Calculated properties

crystal & space group & method & result \\
\hline
rhombohedral La2Ge2S & R-3m, #166 & DFT-HSE06 & conventional cell volume (hexagonal axes) 369.4 Å³; number of formula units Z 3 \\
tetragonal H4Pb2CuO4Cl2 & P4mm, #99 & SevenNet-l3i5 (machine-learned potential) & volume of the unit cell 199.9 Å³; number of atoms in the cell 13 \\
Hf3Zr3CoSb2 & P-62m & DFT-r2SCAN & conventional cell volume 187.5 Å³; number of atoms in the cell 9 \\
tetragonal NaLa(O2)2 & I-42d, #122 & DFT-r2SCAN & volume of the unit cell 362.6 Å³; number of formula units Z 4; volume per atom 15.11 Å³ \\